Simulation summary

Within r2SCAN meta-GGA, Hg3Sn3Se4Te2 in C2/m (on the lattice of Pb3Sn3Se4Te2) is found to have an average nearest-neighbour interatomic distance of 2.913 angstrom and a ⟨d_NN⟩ (Hg site, 6-fold coordination) of 3.115 angstrom. A slab cut parallel to the (11-20) plane of BaCu2Si2Sr (around 8 angstroms thick, outermost barium swapped out for calcium) was studied in DFT (PBEsol), where its average nearest-neighbour interatomic distance equals 2.573 angstrom, its thickness excluding van der Waals radii equals 6.131 angstrom and its nearest-neighbor distance between a substituted site and the rest of the film equals 3.176 angstrom. the AgCa6Ga5(010) surface in Cmmm, No. 65 (15.3 Å thick) was studied in DFT (PBEsol), where its average nearest-neighbour interatomic distance equals 3.051 angstrom, its geometric slab thickness excluding atomic radii equals 13.18 angstrom and its smallest interatomic separation equals 3.026 angstrom. Within r2SCAN meta-GGA, the (010) surface of Ni5Si2 in Cccm (11.0 Å film) is found to have an average nearest-neighbour interatomic distance of 2.243 angstrom, a geometric slab thickness excluding atomic radii of 10.28 angstrom and a smallest interatomic separation of 2.204 angstrom. Within r2SCAN meta-GGA, the ordered Hf0.5Ti0.5Se2(110) surface in Imma, No. 74 (7.7 Å thick) is found to have an average nearest-neighbour interatomic distance of 2.516 angstrom, a geometric slab thickness excluding atomic radii of 5.785 angstrom and a smallest interatomic separation of 2.426 angstrom. Within rev-vdW-DF2, MoPt2S12Ti2W in C2, No. 5 (lattice parameters set to Pt2Sn2MoWS12 values) is found to have an average nearest-neighbour interatomic distance of 2.383 angstrom and a ⟨d_NN⟩ (Ti site, 6-fold coordination) of 2.521 angstrom. the AlCaMgPt2(100) surface in I-4m2, No. 119 (6.1 Å thick) was studied in r2SCAN meta-GGA, where its average nearest-neighbour interatomic distance equals 2.609 angstrom, its geometric slab thickness excluding atomic radii equals 4.310 angstrom and its smallest interatomic separation equals 2.459 angstrom. the HfPtSi(010) surface in P2_1/m, No. 11 (5.8 Å thick) was studied in r2SCAN meta-GGA, where its average nearest-neighbour interatomic distance equals 2.531 angstrom, its geometric slab thickness excluding atomic radii equals 4.303 angstrom and its smallest interatomic separation equals 2.368 angstrom. Within r2SCAN meta-GGA, the AuI6Tl(100) surface in C2/m, No. 12 (7.2 Å thick) is found to have an average nearest-neighbour interatomic distance of 2.781 angstrom, a geometric slab thickness excluding atomic radii of 5.270 angstrom and a smallest interatomic separation of 2.582 angstrom. beta-molybdenum digermanide ((100)-plane biaxial strain: +2.4%, cell clamped out of plane) was studied in r2SCAN meta-GGA, where its average nearest-neighbour interatomic distance equals 2.703 angstrom, its shortest Mo nearest-neighbour distance equals 2.730 angstrom and its longest Mo bond length in the first coordination shell equals 2.850 angstrom. Within r2SCAN meta-GGA, the Co4Ni4Pt(110) surface in I4/mmm, No. 139 (5.3 Å thick) is found to have an average nearest-neighbour interatomic distance of 2.473 angstrom, a geometric slab thickness excluding atomic radii of 3.620 angstrom and a smallest interatomic separation of 2.426 angstrom. Within HSE06 hybrid DFT, the CaCl2I2Rb2(100) surface in I4/mmm, No. 139 (5.3 Å thick) is found to have an average nearest-neighbour interatomic distance of 3.001 angstrom, a geometric slab thickness excluding atomic radii of 3.013 angstrom and a smallest interatomic separation of 2.624 angstrom. Co3Cr2Cu in P4/mmm, No. 123 (lattice parameters set to Cr2Rh3Cu values) was studied in DFT (PBEsol), where its average nearest-neighbour interatomic distance equals 2.510 angstrom and its ⟨d_NN⟩ (Co site, 12-fold coordination) equals 2.607 angstrom. Co4GeSc2Sn in P4/nmm, No. 129 (lattice parameters set to Sc2Ir4SnGe values) was studied in r2SCAN meta-GGA, where its average nearest-neighbour interatomic distance equals 2.717 angstrom and its ⟨d_NN⟩ (Co site, 12-fold coordination) equals 2.835 angstrom. Within r2SCAN meta-GGA, GaIn3SeTe3 in Cm, No. 8 (uniaxial strain ∥ [010]: +1.5%, transverse dimensions constant) is found to have an average nearest-neighbour interatomic distance of 2.954 angstrom, a shortest Se nearest-neighbour distance of 2.905 angstrom and a longest Se bond length in the first coordination shell of 3.035 angstrom. The (100) surface of TaRh2Al in I4/mmm (10.1 Å film) was studied in r2SCAN meta-GGA, where its average nearest-neighbour interatomic distance equals 2.649 angstrom, its geometric slab thickness excluding atomic radii equals 8.383 angstrom and its smallest interatomic separation equals 2.572 angstrom.